Computed values

| compound | symmetry | functional | result |
|---|---|---|---|
| Ta2NiTe5 | Cmcm | r2SCAN+rVV10 | 5p orbital population per Te atom (occupied states) 4.2; occupied Te 5p band center relative to the Fermi level -3.24 eV |
| CdPd2F6 | P-1 | r2SCAN | E above hull 98 meV/atom; cohesive energy (E_coh) 3.29 eV/atom; D_calc 5.21 g/cc |